crystal, space group, method, result
K3Na3MnI8, R-3m, r2SCAN+U+rVV10, "unit cell volume (hexagonal axes, 45 atoms) 1745 Å³"
Ti4C2S, Cmcm, r2SCAN meta-GGA, unit-cell volume (28 atoms) 344.7 Å³; volume per atom 12.31 Å³
Ba3Sr3GaBiO2, P-4m2, r2SCAN+rVV10, unit-cell volume (Z = 1) 290.3 Å³; volume per atom 29.03 Å³
W4Cr, R-3m, DFT (PBEsol), "volume of the conventional unit cell (hexagonal axes, Z = 3) 223.1 Å³; volume per atom 14.87 Å³"
molybdenum triselenide, P6322, DFT-LDA, volume of the conventional unit cell 175.4 Å³; number of atoms in the cell 8
BaV2O6, C2/m, r2SCAN+rVV10, unit cell volume 227.0 Å³; number of atoms in the cell 18
HfZrH4, P4/mmm, r2SCAN meta-GGA, unit cell volume 53.11 Å³; number of formula units Z 1
InLaGa, P-62m, PET-OMAD-S (machine-learned potential), unit cell volume 221.6 Å³; number of formula units Z 3